Calculated properties

- FeZnAg₂F₇ (space group Imma, #74): r2SCAN+U c-axis hole mass m_h,c 23 m₀, m*_h,a 26 m₀, b-axis hole effective mass 26 m₀
- Ca2CdAsP (space group Cmc21): r2SCAN+rVV10 volume 24 A^3/atom
- Sm₃NaGeS₇ (space group P6₃, #173): DFT-r2SCAN position of the strongest Raman peak 364 cm⁻¹, percent area of the most intense Raman band 42, Raman efficiency of the strongest peak 1200 ×10⁻⁹ per cm per sr, combined scattering efficiency of all Raman-active modes 3000 ×10⁻⁹ per cm per sr, average electronic contribution to the dielectric constant 6.54
- WVCN (space group Pmn2₁, #31): DFT-r2SCAN (remark: doubtful) λ 0.092, electronic mean free path at T = 300 K 27.11 nm
- Ni0.125Mg0.875O (space group Fm-3m), random alloy: r2SCAN+U formation enthalpy -2.8 eV per atom
- CuUSb (space group P6₃/mmc, #194): DFT-PBEsol unit-cell edge length a 4.876 Å, lattice parameter c 5.580 Å
- Nb5Ge3 (space group I4/mcm): DFT-r2SCAN α_a (300 K) 6.3 ppm/K, thermal expansion coefficient along the b axis at 300 K 6.3 ppm/K, axial thermal expansivity α_c at 300 K 10.6 ppm/K
- CrP₄O₁₁ (space group P2₁/c, #14): r2SCAN+U d_NN(P–O) 1.45 Å, d_NN(Cr–O) 2.04 Å
- Sr2Sn3O8 (space group P63mc): DFT-r2SCAN vibrational contribution to the free energy at 50 K 61 meV atom⁻¹, vibrational contribution to the free energy at 100 K 59 meV atom⁻¹, vibrational contribution to the free energy at 200 K 49 meV atom⁻¹, vibrational contribution to the free energy at 298 K 31 meV atom⁻¹, vibrational contribution to the free energy at 600 K -61 meV atom⁻¹, vibrational contribution to the free energy at 1000 K -239 meV atom⁻¹
- Ce₃LaRb₄Se₈ (space group R-3m, #166): r2SCAN+rVV10 electron effective mass in the ab plane 13 m₀
- NbO₂ (space group P2₁/c, #14): DFT-r2SCAN C11 309 GPa, C12 125 GPa, C13 140 GPa, C22 270 GPa, C23 130 GPa, C33 220 GPa
- Ba3Zn2Bi4 (space group C2/m): r2SCAN+rVV10 C11 56.5 GPa, C12 22.7 GPa, C13 14.2 GPa, C22 54.0 GPa, C23 31.7 GPa, C33 55.6 GPa
- In₄Mg₄Sr₅ (space group I4/m, #87): DFT-r2SCAN formation enthalpy -0.4 eV per atom
- SiP (space group C2/m, #12), uniaxial strain ε = -1.5% along [010]: r2SCAN+D3(BJ) maximum first-shell bond length around phosphorus 2.291 Å, ⟨ε_⊥⟩ 0.428 %
- Si₃GeSn₂ (space group I-4m2, #119): DFT-PBEsol (remark: without LO-TO splitting) top zone-centre optical mode 367 cm⁻¹
- CaZr4O9 (space group C2/m): DFT-r2SCAN d_NN(Zr–O) 2.01 Å, d_NN(Ca–O) 2.10 Å
- (101) Ti₄O₅ surface (space group I4/m, #87), outermost layer O, subsurface Ti: DFT-r2SCAN vertical relaxation of surface oxygen (negative towards the centre of the slab) -0.07 Å
- HgCd2Se2S (space group Cmc21), In on Cd's site: r2SCAN+rVV10 with HSE06 band edges charge-state transition level (0/1+) referenced to the VBM 1.19 eV, charge-state transition level (0/1+) under the CBM 0.01 eV
- iron(110) on top of hafnium oxide (001) (baddeleyite type): r2SCAN+rVV10 (remark: this method failed a lab check: a work of adhesion's change between two substrates) work of interfacial separation per unit area 1.88 J m⁻², min(W_sep, 2γ_metal) 1.88 J m⁻², contact angle 110 °
- Sr2ZnMoO6 (space group I4/m), O vacancy, site 8h at 0.22 0.3 0, in the growth that favours it most: r2SCAN with HSE06 band edges (remark: further charges may be stable) defect formation energy of the +2 charge state for E_F at the valence band edge -5.13 eV, defect formation energy of the +1 charge state for E_F at the valence band edge -2.37 eV
- In₃Ni₂ (space group P-3m1, #164), Ir-on-Ni substitution (Ir_Ni), on 1 of 12 sublattice sites: DFT-HSE06 ΔE_sub -0.1 eV
- CaAl₂O₇B₂ (space group R-3c, #167): DFT-r2SCAN heat capacity per unit mass at 300 K 0.806 J/g·K
- Mg4Pd3Sn8 (space group P-4m2): DFT-r2SCAN width of the photon-energy range with hyperbolic dispersion 0.00 eV, absorptive part ε_2 of the interband dielectric function averaged from 800 to 2500 nm 56
- cryolite-type ScNa₃Cl₆: DFT-r2SCAN square root of the a-axis mean-square displacement of Na at 298 K 0.181 Å, b-axis RMS displacement of Na at 298 K 0.157 Å, rms thermal displacement of Na atoms parallel to c at 298 K 0.213 Å, square root of the a-axis mean-square displacement of Sc at 298 K 0.123 Å, b-axis RMS displacement of Sc at 298 K 0.114 Å, rms thermal displacement of Sc atoms parallel to c at 298 K 0.124 Å
- Ni2In-type CaF₂: DFT-r2SCAN formation enthalpy -4.1 eV per atom [experiment: CaF2 (fluorite, Fm-3m): formation enthalpy = -1219.6 kJ/mol (298 K)]
- TaInZn₂N₄ (space group Pmn2₁, #31): DFT-r2SCAN NLO coefficient d_powder 8.93 pm/V, largest second-harmonic generation d coefficient for all-parallel polarisations 14.1 pm/V, Miller coefficient 0.065 pm/V
- hexagonal boron nitride (0001) deposited on graphene: r2SCAN+rVV10 (remark: this method missed its lab check) out-of-plane electronic dielectric constant of the film 2.73
- Bi₂C₃O₉ (space group I2₁3, #199), p-type conduction: r2SCAN with spin–orbit coupling (S²σ/τ)_max at T = 300 K 14 ×10¹⁰ W/(m K² s), (S²σ/τ)_max at T = 600 K 26 ×10¹⁰ W/(m K² s), (S²σ/τ)_max at T = 900 K 34 ×10¹⁰ W/(m K² s)
- C₁₂H₁₃NO₄S (space group P-1, #2): r2SCAN+rVV10 N-site V_zz -7.97 ×10²¹ V/m², N quadrupolar asymmetry parameter η_Q 0.29, size of the N NMR quadrupolar coupling C_Q 3.94 MHz, highest nuclear quadrupole resonance frequency of nitrogen 3.23 MHz, S-site V_zz -2.21 ×10²¹ V/m², S quadrupolar asymmetry parameter η_Q 0.39
- ZnCa₂N₂ (space group I4/mmm, #139), T/K = 600: DFT-r2SCAN cubic anharmonic force as a percentage of the harmonic force at classical thermal displacements 24, % of heat-carrying phonon scattering from 4ph processes 12, percentage contribution of tunneling to thermal conductivity 5
- MoW₂Nb (space group Immm, #71): DFT-r2SCAN volume 16 A^3/atom
- VTa₂Se₆ (space group C2/m, #12): r2SCAN+rVV10 largest atomic magnetic moment 1.94 μB, J_s 0.00 T, spin polarization ratio at the Fermi energy (absolute value) 0.00 %, energy by which FM order is favored over the best competing order -98 meV per magnetic atom